1. Sc5ZrIr4 in P4/mmm: r2SCAN meta-GGA elastic stiffness constant C11 222 GPa, elastic stiffness constant C12 106 GPa, elastic stiffness constant C13 97.8 GPa, elastic stiffness constant C33 152 GPa, elastic stiffness constant C44 75.4 GPa, elastic stiffness constant C66 69.4 GPa
2. BeZnSn2As4 in I-42m: r2SCAN meta-GGA elastic stiffness constant C11 106 GPa, elastic stiffness constant C12 46.4 GPa, elastic stiffness constant C13 47.6 GPa, elastic stiffness constant C33 100 GPa, elastic stiffness constant C44 51.9 GPa, elastic stiffness constant C66 51.4 GPa
3. Sr8MgPt2 in C2/m: r2SCAN meta-GGA (remark: elastically unstable) elastic stiffness constant C46 1.0 GPa
4. MnPO4·H2O in C2/c: r2SCAN+U elastic stiffness constant C44 37.4 GPa, elastic stiffness constant C55 56.9 GPa, elastic stiffness constant C66 48.0 GPa, elastic stiffness constant C15 -33.2 GPa, elastic stiffness constant C25 -6.4 GPa, elastic stiffness constant C35 -19.4 GPa
5. BiAl(BO3)2 in C2: r2SCAN meta-GGA elastic stiffness constant C44 7.6 GPa, elastic stiffness constant C55 67.2 GPa, elastic stiffness constant C66 36.8 GPa, elastic stiffness constant C15 -53.6 GPa, elastic stiffness constant C25 8.1 GPa, elastic stiffness constant C35 -50.7 GPa
6. ordered V2Ga2.5Al0.5 in P4/m: r2SCAN meta-GGA elastic stiffness constant C16 -33.0 GPa
7. CoTiV4O12 in C2: r2SCAN+U elastic stiffness constant C44 42.7 GPa, elastic stiffness constant C55 33.7 GPa, elastic stiffness constant C66 46.1 GPa, elastic stiffness constant C15 -4.2 GPa, elastic stiffness constant C25 -21.5 GPa, elastic stiffness constant C35 -18.0 GPa
8. Ba3NdRu2O9 in P63/m: r2SCAN meta-GGA elastic stiffness constant C11 195 GPa, elastic stiffness constant C12 80.6 GPa, elastic stiffness constant C13 96.7 GPa, elastic stiffness constant C33 167 GPa, elastic stiffness constant C44 38.8 GPa
9. CaCrF6 in R-3: r2SCAN+U elastic stiffness constant C11 29.2 GPa, elastic stiffness constant C12 -10.1 GPa, elastic stiffness constant C13 12.4 GPa, elastic stiffness constant C33 48.3 GPa, elastic stiffness constant C44 31.6 GPa, elastic stiffness constant C14 -16.0 GPa
10. FeAlO(PO4) in P21/c: r2SCAN+U elastic stiffness constant C11 161 GPa, elastic stiffness constant C12 60.2 GPa, elastic stiffness constant C13 76.6 GPa, elastic stiffness constant C22 148 GPa, elastic stiffness constant C23 52.0 GPa, elastic stiffness constant C33 138 GPa
11. ScPtZnIn in F-43m: r2SCAN meta-GGA elastic stiffness constant C11 129 GPa, elastic stiffness constant C12 118 GPa, elastic stiffness constant C44 67.1 GPa
12. AgTeO4 in P2_1/c: r2SCAN meta-GGA elastic stiffness constant C46 -35.9 GPa
13. La4Sb3O4 in Amm2: r2SCAN meta-GGA elastic stiffness constant C11 158 GPa, elastic stiffness constant C12 47.4 GPa, elastic stiffness constant C13 39.7 GPa, elastic stiffness constant C22 120 GPa, elastic stiffness constant C23 53.6 GPa, elastic stiffness constant C33 96.1 GPa
14. La6AsP2Se3 in C2/m: r2SCAN+rVV10 elastic stiffness constant C44 76.6 GPa, elastic stiffness constant C55 35.4 GPa, elastic stiffness constant C66 30.7 GPa, elastic stiffness constant C15 21.8 GPa, elastic stiffness constant C25 -11.5 GPa, elastic stiffness constant C35 -8.4 GPa
15. Chevrel-phase CuMo3S4 in P-1: r2SCAN meta-GGA elastic stiffness constant C45 4.3 GPa, elastic stiffness constant C46 4.7 GPa, elastic stiffness constant C56 5.1 GPa
16. ErPt3 in Pm-3m: r2SCAN meta-GGA elastic stiffness constant C11 280 GPa, elastic stiffness constant C12 155 GPa, elastic stiffness constant C44 98.8 GPa